Computed values

Task: estimate the DFT (r2SCAN) result for CaYCuSe3 (P21/m, no. 11).
Answer: distance to the next valence band 0.26 eV

Q: What does DFT (r2SCAN) give for the H-Hf pair (H_i–Hf_Ge) in α-quartz GeO2 (remark: the host may rearrange around Hf_Ge–H_i(-1); the host may rearrange around H_i(-1))?
A: The binding energy (positive if they attract) (Hf_Ge(0) + H_i(-1) → Hf_Ge–H_i(-1)) is 0.58 eV.

Q: What does r²SCAN + SOC give for C16H14CaO8 (C2/c)?
A: The valence spin splitting is 0.00 meV, the valence spin splitting coefficient α is 0.00 eV Å, the conduction spin splitting is 0.00 meV and the conduction spin splitting coefficient α is 0.00 eV Å.

Task: estimate the r²SCAN+U result for CoSc2TiO6 (R3, no. 146).
Answer: elastic constant (C15) -1.6 GPa

Q: What does r²SCAN+rVV10 give for Sc3In3ZrSe8 (R-3m)?
A: The bulk over shear modulus is 1.46, the longitudinal sound speed is 3.87 km/s, the transverse sound speed is 2.32 km/s, the mean sound speed is 2.56 km/s, the Debye temperature is 257 K and the minimum lattice thermal conductivity is 0.54 W/(m K).

Q: What does r²SCAN+rVV10 and r²SCAN give for BaAgNbSe4 (P21/m)?
A: The strongest infrared line is 335 cm-1, the strongest infrared line's intensity is 286 km/mol, the total infrared intensity is 1002 km/mol and the highest polar longitudinal frequency is 351 cm-1.

Task: estimate the optB86b-vdW+U result for MgCdZnSe3 (P1, no. 1).
Answer: theoretical band gap 1.5 eV

Q: What does r²SCAN with hybrid band edges give for monolayer molybdenum diselenide with an a-BO1.29N0.14 overlayer (remark: a learned potential made the glass; this method failed its lab check)?
A: The electron barrier is 2.998 eV and the hole barrier is 4.526 eV.

Q: What does DFT (r2SCAN) give for BaSbO3 (C2/m, no. 12)?
A: The mean electron mass is 0.30 electron masses.

Q: What does DFT (r2SCAN) give for Fe3Ni2Si3 (P63/mcm, no. 193)?
A: The energy of formation is -0.3 eV per atom.

Task: estimate the r²SCAN+U result for the (100) CaMn2O4 surface (Pbcm, no. 57) (top layer Ca, then O and Mn2O3, from the bulk band edges).
Answer: surface electron affinity 1.2 eV

Q: What does r²SCAN + SOC give for p-type transport in BiCuSF2 (Cmcm, no. 63)?
A: The Seebeck coefficient at 900 K (doping 1e+18 per cm³) is 794 μV/K, the Seebeck coefficient at 900 K (doping 1e+19 per cm³) is 596 μV/K, the Seebeck coefficient at 900 K (doping 1e+20 per cm³) is 399 μV/K and the Seebeck coefficient at 900 K (doping 1e+21 per cm³) is 211 μV/K.

Q: What does DFT (r2SCAN) give for La2HfO5 (C2/c, no. 15)?
A: The bulk over shear modulus is 2.31, the longitudinal sound speed is 5.62 km/s, the transverse sound speed is 2.95 km/s, the mean sound speed is 3.29 km/s, the Debye temperature is 396 K and the minimum lattice thermal conductivity is 1.0 W/(m K).

Task: estimate the r²SCAN+rVV10 result for Y4Se2S (R-3m, no. 166).
Answer: volume 25 Å³ per atom

Q: What does the study of adsorption in HSE06+D4 (starting from r²SCAN's structures) give for the (111) surface of AgAu7 (Fm-3m)?
A: The adsorption energy of H by HSE06+D4 is 0.09 eV, the adsorption energy of CO by HSE06+D4 is -0.37 eV and the adsorption energy of H less that of CO by HSE06+D4 is 0.46 eV.

Task: estimate the r²SCAN+rVV10 result for Hg2Tl7 (P-3m1, no. 164).
Answer: net moment 0.0 μB per atom

Task: estimate the DFT (r2SCAN) result for Ca2MgAu9Zn2 (C222, no. 21).
Answer: nearest neighbours (Au–Zn) 2.67 Å, nearest neighbours (Mg–Zn) 2.67 Å, nearest neighbours (Au–Au) 2.80 Å and nearest neighbours (Ca–Au) 2.98 Å

Q: What does r²SCAN+rVV10 give for Mg2GeTe4 (Pnma, no. 62)?
A: The hole mass (along b) is 0.55 m_e, the hole mass (along c) is 1.7 m_e and the hole mass (along a) is 2.0 m_e.

Task: estimate the r²SCAN+U result for perovskite RbCoF3.
Answer: rms displacement along one axis at 0 K (Rb) 0.045 Å, rms displacement along one axis at 0 K (Co) 0.040 Å and rms displacement along one axis at 0 K (F) 0.064 Å

Q: What does hybrid DFT (HSE06) give for Cs2SbO3F (I4mm, no. 107)?
A: The theoretical band gap is 2.2 eV.

Task: estimate the r²SCAN+rVV10 with HSE06 band edges result for Mg on Tb's site in Rb2TbScTe4 (P2/m) (remark: further charges may be stable).
Answer: unpaired electrons outside 4f shells (charge 0) 1 and unpaired electrons outside 4f shells (charge -1) 0.00

Q: What does r²SCAN+rVV10 give for NaPb2GaBr6 (R3, no. 146)?
A: The electrons per atom (filled shells, Pb 6s) is 2.0, the band centre from the valence band top (filled shells, Pb 6s) is -7.06 eV, the electrons per atom (filled shells, Pb 6p) is 1.3, the electrons per atom (filled shells, Ga 4s) is 2.0, the band centre from the valence band top (filled shells, Ga 4s) is -2.90 eV and the electrons per atom (filled shells, Ga 4p) is 0.9.

Q: What does PBE0 give for Be on B's site next to Mg on B's site in h-BN (P63/mmc) (remark: Be_B–Mg_B(-1) has rearranged away from the named sites)?
A: The binding energy (positive if they attract) (Be_B(-1) + Mg_B(0) → Be_B–Mg_B(-1)) is 0.74 eV.

Task: estimate the r²SCAN+rVV10 result for AgBi8Cu7O8Se2S6 (Pmm2, no. 25).
Answer: net moment 0.0 μB per atom